Compound & Symmetry & Theory & Remark & Undoped Seebeck coefficient (a, 300 K) [μV/K] & Undoped Seebeck coefficient (a, 600 K) [μV/K] & Undoped Seebeck coefficient (a, 900 K) [μV/K] & Undoped Seebeck coefficient (c, 300 K) [μV/K] & Undoped Seebeck coefficient (c, 600 K) [μV/K] & Undoped Seebeck coefficient (c, 900 K) [μV/K] \\
\hline
Ag3O & P-31m & r2SCAN with spin–orbit coupling & The undoped crystal's own electrons and holes change the coefficient by 10 μV/K or more up to 10²¹ per cm³ at 300 K, up to 10²¹ at 600 K and up to 10²¹ at 900 K, and the second set's often at heavier doping and lower temperature too. Those values, of which some even have their sign reversed, hang on the overlap, and on giving electrons and holes the same relaxation time. r2SCAN can close a real gap. HSE06 gives these bands no gap & 4 & 4 & 2 & -19 & -35 & -45 \\